DFT-r2SCAN gives hexagonal lithium zinc arsenide (LiZnAs) (#186) a net magnetic moment of 0.00 μB per atom.
DFT-r2SCAN predicts that hexagonal intermetallic Hf$_2$Ni$_2$Sn (#194) has a net magnetic moment of 0.00 μB per atom.